Calculated properties

| crystal | symmetry | theory | result |
|---|---|---|---|
| TiV8W3 | P3m1 | DFT-r2SCAN | mean Ti Bader volume 10.5 Å3; mean V Bader volume 12.2 Å3; mean W Bader volume 20.8 Å3 |
| C19H16ClRh | C2 | r2SCAN+rVV10 | nearest-neighbour C–H distance 1.08 angstrom; nearest-neighbour C–C distance 1.39 angstrom; nearest-neighbour Rh–C distance 2.08 angstrom; nearest-neighbour Rh–Cl distance 2.39 angstrom |